Computed values

With r2SCAN meta-GGA, we obtain for Mg2Sc3CrS8 [R-3m] an energy separation to the next valence band of the same spin of 0.00 eV.